Crystal, Symmetry, Functional, Result
Ti4AlGeC2, P-6m2, AM05, cell volume 106.2 Å³; number of atoms in the cell 8; volume per atom 13.28 Å³
Ge7O23H18, R3, HSE06+D3, unit cell volume (hexagonal axes) 1404 Å³; number of atoms in the cell 144; volume per atom 9.750 Å³